## melilite-type CdGe2OS6Sr2
revPBE results
cell volume V: 619.0 Å³
number of formula units Z: 2

## La2MgP2Te in No. 187
DFT (PBE) results
cell volume (6 atoms): 206.5 Å³

## SnPbS2 in R-3m
DFT-LDA results
volume of the conventional unit cell (hexagonal axes): 289.0 Å³
number of atoms in the cell: 12

## Cd2HgMg2S5 in No. 160
DFT (PBEsol) results
unit cell volume (hexagonal axes): 719.5 Å³
number of atoms in the cell: 30

## MoO9Re2 in No. 65
PW91 results
cell volume V: 358.0 Å³
number of atoms in the cell: 24

## Cs2PbTe2 in No. 72
DFT (r2SCAN) results
volume of the conventional unit cell (Z = 4): 1033 Å³

## ZrTiBi in I4/mmm
DFT (PBE) results
cell volume (12 atoms): 263.9 Å³

## lithium aluminum ditelluride in No. 122
MS-B86bl results
unit-cell volume (Z = 4): 497.5 Å³

## BaSn5 in No. 191
rev-vdW-DF2 results
unit cell volume (6 atoms): 180.5 Å³

## F6SrTlV in No. 163
PBE+U results
unit-cell volume: 317.5 Å³
number of formula units Z: 2

## Cd3BeTe4 in P-43m
r²SCAN+rVV10 results
volume of the unit cell: 249.8 Å³
number of formula units Z: 1
volume per atom: 31.23 Å³

## Pb3S2Se in No. 164
DFT (PBEsol) results
unit-cell volume (Z = 1): 159.4 Å³
volume per atom: 26.57 Å³

## Mn3O8V3 in No. 166
PBE+U results
volume of the unit cell (hexagonal axes): 493.9 Å³
number of atoms in the cell: 42
volume per atom: 11.76 Å³

## CHf2N3Nb2 in No. 123
DFT (PBEsol) results
unit cell volume: 88.78 Å³
number of atoms in the cell: 8

## gallium antimonate in No. 109
hybrid DFT (HSE06) results
volume of the conventional unit cell (Z = 4): 257.0 Å³

## LiNaSe in No. 67
MACE-MPA-0 (machine-learned potential) results
conventional cell volume (12 atoms): 317.0 Å³

## BaHfAl in Cmcm
DFT (r2SCAN) results
unit cell volume: 5491 Å³
number of atoms in the cell: 156
volume per atom: 35.20 Å³

## AlCu2Mo in No. 65
r²SCAN+rVV10 results
unit-cell volume: 103.7 Å³
number of atoms in the cell: 8

## Ir5MoRuTa in No. 25
DFT (r2SCAN) results
volume of the unit cell (8 atoms): 117.0 Å³

## titanite-type CaGe2O5 in No. 15
DFT (PBEsol) results
volume of the unit cell: 365.6 Å³
number of atoms in the cell: 32
volume per atom: 11.43 Å³

## InSbO2 in R-3m
DFT (PBEsol) results
unit cell volume (hexagonal axes): 191.1 Å³
number of atoms in the cell: 12

## AuBiO8Te2 in No. 3
SevenNet-0 (machine-learned potential) results
remark: doubtful: it relaxed to a cell whose proportions differ from the given one's by over 8%
unit cell volume (12 atoms): 174.6 Å³
volume per atom: 14.55 Å³

## O5Ti2V in No. 63
r²SCAN+U results
cell volume V: 370.9 Å³
number of atoms in the cell: 32
volume per atom: 11.59 Å³

## BeMgP2 in No. 5
LAK results
volume of the conventional unit cell: 125.2 Å³
number of formula units Z: 2
volume per atom: 15.65 Å³